crystal & space group & functional & result \\
\hline
Sr2MoO5 & P1 & r2SCAN+U & unit cell volume (32 atoms) 525.8 Å³ \\
Cu7Co & Pmmm & PET-OMat-S (machine-learned potential) & unit cell volume (8 atoms) 93.42 Å³ \\
Gd(CN2)F & Cmcm & r2SCAN & unit cell volume 241.2 Å³; number of formula units Z 4 \\
AlCo$_{2}$Ir$_{2}$Ti$_{2}$Zn & P-4m2, tetragonal & r2SCAN & unit cell volume 107.0 Å³; number of formula units Z 1 \\
low-temperature 4H-strontium manganese trioxide & - & PBEsol & unit cell volume 452.8 Å³; number of formula units Z 8; volume per atom 11.32 Å³ \\
AuBiSSe & R3m, rhombohedral & PBE & unit cell volume (hexagonal axes) 280.7 Å³; number of atoms in the cell 12 \\
(C$_{4}$H$_{7}$N)$_{2}$(Br$_{2}$) & C2/m, monoclinic & r2SCAN+D4 & unit cell volume 588.6 Å³; number of atoms in the cell 52; volume per atom 11.32 Å³ \\
AsAu$_{2}$InSe$_{4}$ & I-4, tetragonal & PBEsol & unit cell volume (16 atoms) 431.6 Å³ \\
CaCuSn$_{3}$ & Cmmm, orthorhombic & r2SCAN & unit cell volume 499.6 Å³; number of formula units Z 4 \\
AgPdSnZr & F-43m, cubic & PBEsol & unit cell volume (Z = 4) 291.7 Å³; volume per atom 18.23 Å³ \\
Mg$_{3}$O$_{6}$W & P2$_{1}$/c, monoclinic & r2SCAN & unit cell volume 204.0 Å³; number of formula units Z 2 \\
zirconium triselenide (ZrSe$_{3}$) & P2$_{1}$/m, monoclinic & HSEsol & unit cell volume (Z = 2) 190.2 Å³ \\
Ge$_{7}$Si & P3m1, trigonal & Tersoff (force field) & unit cell volume 178.2 Å³; number of formula units Z 1; volume per atom 22.28 Å³ \\
GeAsTe2I & P3m1 & r2SCAN+rVV10 & unit cell volume 150.2 Å³; number of formula units Z 1 \\
LaY3S6 & P21/m & PBEsol & unit cell volume (Z = 2) 463.4 Å³ \\
cobalt metal (Co) & Fm-3m, cubic & r2SCAN & unit cell volume 43.38 Å³; number of atoms in the cell 4 \\
Cl$_{2}$NiPtS$_{2}$ & P2/m, monoclinic & r2SCAN+rVV10 & unit cell volume (6 atoms) 119.5 Å³; volume per atom 19.92 Å³ \\
AlC$_{3}$Hf$_{4}$ & P6$_{3}$/mmc, hexagonal & r2SCAN & unit cell volume 233.0 Å³; number of formula units Z 2 \\
Cu2FeGeS4 & Fmm2 & SevenNet-l3i5 (machine-learned potential) & unit cell volume 597.8 Å³; number of atoms in the cell 32 \\
TiNbGe2As2 & P4mm & HISS & unit cell volume (Z = 1) 97.92 Å³ \\
BrCs$_{2}$Hg & Cmcm, orthorhombic & r2SCAN & unit cell volume 814.3 Å³; number of formula units Z 4; volume per atom 50.89 Å³ \\
Hg2Zn2P2BrCl & P3m1 & PBEsol & unit cell volume (8 atoms) 195.4 Å³; volume per atom 24.42 Å³ \\
BeGe$_{2}$MgP$_{4}$ & I-4, tetragonal & CHGNet 0.3.0+D3(BJ) (machine-learned potential) & unit cell volume (Z = 2) 308.4 Å³ \\
Cd$_{3}$HgS$_{3}$Se & P3m1, trigonal & PBE & unit cell volume 217.8 Å³; number of formula units Z 1 \\